Pt5Cr in P4/mmm / PET-OMat-S (machine-learned potential) / volume of the conventional unit cell (6 atoms): 89.62 Å³ / volume per atom: 14.94 Å³
Zn2PI in P3m1 / DFT-LDA / volume of the conventional unit cell: 97.58 Å³ / number of formula units Z: 1
ordered In0.5Al0.25Ga0.25S0.5Se0.5 in Pm / SCAN+rVV10 / volume of the conventional unit cell (8 atoms): 203.9 Å³
DyLa3C8 in P4/mmm / r²SCAN / volume of the conventional unit cell (12 atoms): 196.2 Å³
NbCaO3 in Imma / MACE-MPA-0 (machine-learned potential) / volume of the conventional unit cell: 254.5 Å³ / number of formula units Z: 4 / volume per atom: 12.73 Å³
BaYAg4 in F-43m / GGA-PBEsol / volume of the conventional unit cell: 539.2 Å³ / number of atoms in the cell: 24
GeSi5 in P3m1 / GGA-PBE / volume of the conventional unit cell: 125.6 Å³ / number of formula units Z: 1
AlInCdTe4 in I-4 / r²SCAN+rVV10 / volume of the conventional unit cell: 469.8 Å³ / number of atoms in the cell: 14
Os2SmSi2 in I4/mmm / r²SCAN / volume of the conventional unit cell (10 atoms): 170.6 Å³
Ca2InSbO6 in P4/mmm / GGA-PBEsol / volume of the conventional unit cell (Z = 1): 132.7 Å³
Sr2Ni5O12 in C2/m / r²SCAN+rVV10 / volume of the conventional unit cell: 451.1 Å³ / number of formula units Z: 2
3R-InAgO2 / r²SCAN+rVV10 / volume of the conventional unit cell (hexagonal axes, 12 atoms): 174.8 Å³ / volume per atom: 14.57 Å³